DFT results

When wurtzite BSb is calculated with r2SCAN, the conventional cell volume is 72.12 Å³ and the number of formula units Z is 2.
We ran r²SCAN+D4 on Sr2CN2F2 (P-3m1) and found that its unit-cell volume (7 atoms) is 116.8 Å³.
We ran PBEsol on Co2TiSi2 (I4/mmm) and found that its volume of the conventional unit cell is 124.6 Å³ and its number of formula units Z is 2.
When BaSrIr2O6 (P3m1) is calculated with BEEF-vdW, the volume of the conventional unit cell (10 atoms) is 151.9 Å³.
When NaAsTeO6 (P-31c) is calculated with r2SCAN, the unit cell volume is 223.2 Å³ and the number of atoms in the cell is 18.
When Pt6Ge2Si (P-62m) is calculated with PBEsol, the unit cell volume (Z = 1) is 134.1 Å³.
When GeSi4 (C2/m) is calculated with GFN1-xTB (tight binding), the unit cell volume is 448.4 Å³, the number of atoms in the cell is 20 and the volume per atom is 22.42 Å³.
We ran r2SCAN on CoBeB (Pna21) and found that its cell volume V is 92.16 Å³ and its number of formula units Z is 4.
When LiNbO3-type ZnGeO3 is calculated with MACE-MPA-0 (machine-learned potential), the unit-cell volume (hexagonal axes) is 298.3 Å³, the number of formula units Z is 6 and the volume per atom is 9.942 Å³.
We ran r2SCAN on Ga2AlB3N2P4 (Cm) and found that its cell volume (Z = 2) is 316.1 Å³.
We ran LDA on c-BAs and found that its cell volume V (8 atoms) is 107.0 Å³ and its volume per atom is 13.38 Å³.
When AgZn2InPo4 (I-42m) is calculated with r2SCAN, the unit cell volume (16 atoms) is 550.9 Å³.
We ran r²SCAN+rVV10 on BiGeTe3 (C2/m) and found that its volume of the conventional unit cell is 691.0 Å³, its number of formula units Z is 4 and its volume per atom is 34.55 Å³.
We ran r²SCAN+U on wesselsite (SrCuSi4O10) and found that its volume of the conventional unit cell is 853.8 Å³ and its number of formula units Z is 4.
We ran MACE-MPA-0 (machine-learned potential) on TiW2Al5 (P4/mmm) and found that its cell volume V is 119.4 Å³ and its number of atoms in the cell is 8.
When Hf3Si5 (P-62m) is calculated with MS0, the cell volume V (Z = 1) is 128.6 Å³ and the volume per atom is 16.08 Å³.
When W6PtGa (Pm-3) is calculated with PET-OMat-S (machine-learned potential), the volume of the unit cell (8 atoms) is 126.8 Å³.
We ran PBEsol on Na2LiInBr6 (R3) and found that its unit cell volume (hexagonal axes) is 882.7 Å³ and its number of atoms in the cell is 30.
We ran LDA on Er3CuAl3Si2 (P-62m) and found that its unit cell volume (Z = 1) is 158.9 Å³.
When VCoB8 (P21212) is calculated with PBE, the cell volume (Z = 2) is 149.6 Å³.
We ran r2SCAN on LiNb3 (Pm-3n) and found that its unit-cell volume (8 atoms) is 136.7 Å³.
We ran PET-MAD-S 1.6 (machine-learned potential) on Nb5CN4 (R-3m) and found that its unit cell volume (hexagonal axes) is 329.6 Å³, its number of atoms in the cell is 30 and its volume per atom is 10.99 Å³.
When Ca2LiGe3Al4 (P-4m2) is calculated with MACE-MPA-0 (machine-learned potential), the volume of the unit cell is 201.7 Å³ and the number of formula units Z is 1.
When stibnite Sb2S3 (Pnma) is calculated with MACE-MPA-0+D3(BJ) (machine-learned potential), the cell volume V is 479.5 Å³ and the number of atoms in the cell is 20.